With r²SCAN+rVV10, we obtain for ScInS2 [R-3m] a conventional cell volume (hexagonal axes) of 267.5 Å³ and a number of formula units Z of 3. With r2SCAN, we obtain for Nb4Ga2GeC [P-3m1] a unit-cell volume of 126.4 Å³ and a number of formula units Z of 1. Calculations on CoNi2Al [P4/mmm] with PET-OMat-S (machine-learned potential) yield a cell volume V of 45.17 Å³ and a number of formula units Z of 1. Calculations on alpha-scandium with PBEsol yield a unit cell volume of 47.30 Å³, a number of atoms in the cell of 2 and a volume per atom of 23.65 Å³. With r2SCAN, we obtain for Ce11BiO24 [P2/m] a unit cell volume (Z = 2) of 965.5 Å³. Calculations on rhombohedral K$_{5}$AuBi$_{2}$ [No. 166] with PBEsol yield a conventional cell volume (hexagonal axes) of 904.4 Å³ and a number of atoms in the cell of 24. Calculations on orthorhombic V$_{2}$W$_{7}$N$_{10}$ [No. 25] with r2SCAN yield a unit cell volume (Z = 1) of 205.8 Å³ and a volume per atom of 10.83 Å³. With r²SCAN+D3(BJ), we obtain for orthorhombic Cs$_{2}$PdTe$_{2}$ [No. 55] a volume of the conventional unit cell (Z = 2) of 374.4 Å³ and a volume per atom of 37.44 Å³. Calculations on monoclinic DyNiPtO$_{4}$ [No. 3] with r²SCAN+U yield a cell volume V of 176.0 Å³, a number of formula units Z of 2 and a volume per atom of 12.57 Å³. With r2SCAN, we obtain for monoclinic RbInSeS [No. 10] a unit cell volume of 217.8 Å³, a number of atoms in the cell of 8 and a volume per atom of 27.22 Å³. With r2SCAN, we obtain for RbBaScMoO6 [F-43m] a unit cell volume of 539.2 Å³, a number of formula units Z of 4 and a volume per atom of 13.48 Å³. With r2SCAN, we obtain for Fe2MoO4 [Pma2] a unit cell volume of 307.4 Å³ and a number of atoms in the cell of 28. Calculations on tetragonal YFe$_{4}$Sn$_{6}$ [No. 121] with r2SCAN yield a conventional cell volume of 451.7 Å³ and a number of atoms in the cell of 22. Calculations on BaAgGe3 [I4mm] with r2SCAN yield a unit cell volume of 230.7 Å³ and a number of atoms in the cell of 10. With r2SCAN, we obtain for orthorhombic lithium orthogermanate [No. 63] a unit-cell volume of 342.0 Å³ and a number of formula units Z of 4. With PET-MAD-S 1.6 (machine-learned potential), we obtain for ThCr2Si2-type BaRh$_{2}$As$_{2}$ a cell volume V of 214.9 Å³, a number of formula units Z of 2 and a volume per atom of 21.49 Å³. With r2SCAN, we obtain for HgZnS2 [P63mc] a cell volume of 180.8 Å³ and a number of atoms in the cell of 8. Calculations on cubic K$_{3}$LiBr$_{4}$ [No. 221] with PBE+D3 yield a volume of the unit cell of 266.2 Å³ and a number of formula units Z of 1. Calculations on cubic Fe$_{3}$NiSi [No. 198] with SevenNet-l3i5 (machine-learned potential) yield a volume of the conventional unit cell of 227.4 Å³ and a number of atoms in the cell of 20. Calculations on Co2Al3Si [Pn-3m] with GAM yield a unit cell volume of 168.2 Å³, a number of formula units Z of 2 and a volume per atom of 14.02 Å³. Calculations on rhombohedral Bi$_{4}$Ti$_{2}$SnO$_{12}$ [No. 146] with r2SCAN yield a cell volume (hexagonal axes, Z = 3) of 754.1 Å³. Calculations on VCr2Ru [F-43m] with r2SCAN yield a volume of the conventional unit cell of 212.2 Å³ and a number of atoms in the cell of 16. Calculations on orthorhombic strontium tungstate [No. 36] with PBEsol yield a volume of the conventional unit cell of 320.4 Å³, a number of formula units Z of 4 and a volume per atom of 13.35 Å³. Calculations on trigonal PbInAlCl$_{6}$ [No. 149] with r²SCAN+rVV10 yield a unit cell volume (9 atoms) of 264.2 Å³. Calculations on orthorhombic tungsten phosphide with PBEsol yield a cell volume V (8 atoms) of 114.2 Å³. Calculations on cubic DyPtBi [No. 216] with PET-OMat-S (machine-learned potential) yield a unit cell volume of 306.1 Å³ and a number of formula units Z of 4. With r2SCAN, we obtain for trigonal Nb$_{4}$W$_{3}$Mo$_{2}$ [No. 164] a unit cell volume of 149.8 Å³ and a number of atoms in the cell of 9. With PBEsol, we obtain for La3Ru7 [Pnma] a unit cell volume (80 atoms) of 1463 Å³. Calculations on W5Ta [Cmmm] with MACE-MPA-0 (machine-learned potential) yield a volume of the conventional unit cell of 196.7 Å³, a number of atoms in the cell of 12 and a volume per atom of 16.39 Å³. With r2SCAN, we obtain for tetragonal strontium nickel tungstate [No. 87] a cell volume V of 244.4 Å³, a number of formula units Z of 2 and a volume per atom of 12.22 Å³. Calculations on tetragonal Zr$_{2}$PdBi$_{3}$ [No. 115] with r2SCAN yield a unit cell volume (Z = 1) of 145.7 Å³ and a volume per atom of 24.28 Å³. Calculations on tetragonal BeHg$_{3}$S$_{4}$ [No. 121] with WC yield a unit cell volume (Z = 2) of 352.3 Å³.